According to PBE+D2, Mg$_{3}$Sb$_{2}$ (magnesium antimonide) (P$\bar{3}$m1, #164) has a volume of the unit cell (5 atoms) of 129.3 Å³.
According to r2SCAN meta-GGA, SrCoRuSi$_{2}$ (strontium cobalt ruthenium silicide) (I$\bar{4}$m2, #119) has a volume of the unit cell (10 atoms) of 174.6 Å³.
According to r2SCAN meta-GGA, K$_{2}$ZrF$_{4}$Br$_{2}$ (I4/mmm, #139) has a volume of the unit cell (18 atoms) of 436.9 Å³ and a volume per atom of 24.27 Å³.
At the DFT-LDA level, W2IrRh3Al2 (I4mm) shows a volume of the unit cell (Z = 2) of 218.2 Å³.